{"compound": "Pd8PtTe2", "space_group": "C2/m", "method": "DFT (r2SCAN)", "unit cell volume (Z = 2) [Å³]": 367.8}
{"compound": "TaIrCoNi", "space_group": "I-4m2", "method": "MACE-MPA-0 (machine-learned potential)", "unit cell volume [Å³]": 107.2, "number of atoms in the cell": 8, "volume per atom [Å³]": 13.40}
{"compound": "CeZr3C2N2", "space_group": "P21/m", "method": "DFT (r2SCAN)", "unit cell volume [Å³]": 216.0, "number of formula units Z": 2, "volume per atom [Å³]": 13.50}
{"compound": "Al4P3N", "space_group": "Pm-3m", "method": "DFT (LDA)", "unit cell volume (Z = 1) [Å³]": 111.6, "volume per atom [Å³]": 13.96}
{"compound": "BaAuGa2Si", "space_group": "I4mm", "method": "DFT (r2SCAN)", "unit cell volume [Å³]": 219.6, "number of formula units Z": 2}
{"compound": "PbB4O7", "space_group": "Pmn21", "method": "r2SCAN+D3", "unit cell volume [Å³]": 203.8, "number of formula units Z": 2}
{"compound": "Mg3AlGaO6", "space_group": "R3m", "method": "DFT-PBEsol", "unit cell volume (hexagonal axes, Z = 3) [Å³]": 358.8}
{"compound": "Li3YS3", "space_group": "R-3", "method": "r2SCAN+rVV10", "unit cell volume (hexagonal axes, 42 atoms) [Å³]": 802.6}
{"compound": "Ti2N2O", "space_group": "Cmc21", "method": "PET-OMat-S (machine-learned potential)", "unit cell volume (Z = 4) [Å³]": 331.1}
{"compound": "CoTi2", "space_group": "Fm-3m", "method": "EAM (force field)", "unit cell volume [Å³]": 213.8, "number of formula units Z": 4}
{"compound": "LiCuHfBr6", "space_group": "R3", "method": "r2SCAN+D3(BJ)", "unit cell volume (hexagonal axes) [Å³]": 723.7, "number of formula units Z": 3}
{"compound": "perovskite YGaO3", "space_group": "Pnma", "method": "hybrid DFT (HSE06)", "unit cell volume [Å³]": 218.8, "number of formula units Z": 4}